First-principles data

| Formula | Space group | System | Method | Median speed of the phonons responsible for heat conduction along the easiest heat-flow direction [km s⁻¹] | Median relaxation time τ of the heat carriers in the direction of maximum thermal conductivity [ps] |
|---|---|---|---|---|---|
| orthorhombic Ba1 Lu2 Te4 | Pnma | at a temperature of 300 K | r2SCAN+rVV10 | 1.1 | 14 |